crystal; symmetry; theory; result
Pd4AuB; C2/c, #15; r2SCAN meta-GGA; "number of electrons in occupied 4d states per Pd atom 9.3; centre of gravity of the occupied Pd 4d states with respect to the Fermi energy -2.88 eV; number of electrons in occupied 5d states per Au atom 9.7; centre of gravity of the occupied Au 5d states with respect to the Fermi energy -3.97 eV; number of electrons in occupied 2p states per B atom 2.2; centre of gravity of the occupied B 2p states with respect to the Fermi energy -5.00 eV"
Ti2CrRu; P4/mmm, #123; r2SCAN meta-GGA; "number of electrons in occupied 3d states per Ti atom 2.8; centre of gravity of the occupied Ti 3d states with respect to the Fermi energy -1.92 eV; number of electrons in occupied 3d states per Cr atom 5.1; centre of gravity of the occupied Cr 3d states with respect to the Fermi energy -1.64 eV; number of electrons in occupied 4d states per Ru atom 7.4; centre of gravity of the occupied Ru 4d states with respect to the Fermi energy -2.74 eV"
TeS2; P-3m1; r2SCAN+rVV10; "number of electrons in occupied 5s states per Te atom 2.0; DOS-weighted average of E − E_VBM over occupied Te 5s states -11.30 eV; number of electrons in occupied 5p states per Te atom 3.0; number of electrons in occupied 3p states per S atom 4.5; DOS-weighted average of E − E_VBM over occupied S 3p states -2.76 eV"
Ti2RuIr; P4/mmm; r2SCAN meta-GGA; "number of electrons in occupied 3d states per Ti atom 2.8; centre of gravity of the occupied Ti 3d states with respect to the Fermi energy -3.25 eV; number of electrons in occupied 4d states per Ru atom 7.4; centre of gravity of the occupied Ru 4d states with respect to the Fermi energy -3.42 eV; number of electrons in occupied 5d states per Ir atom 8.0; centre of gravity of the occupied Ir 5d states with respect to the Fermi energy -4.14 eV"